{"formula": "NiAs-type FeSe", "xc": "PBE", "unit cell volume [Å³]": 64.23, "number of formula units Z": 2}
{"formula": "AgSn₄", "sg": "Ccce, No. 68", "xc": "r2SCAN", "unit cell volume (Z = 4) [Å³]": 515.0}
{"formula": "Li5Ga2SbSe8", "sg": "P-42m", "xc": "r²SCAN+rVV10", "unit cell volume [Å³]": 375.8, "number of formula units Z": 1}
{"formula": "Ti2Bi", "sg": "I4/mmm", "xc": "r2SCAN", "unit cell volume (Z = 2) [Å³]": 116.2, "volume per atom [Å³]": 19.37}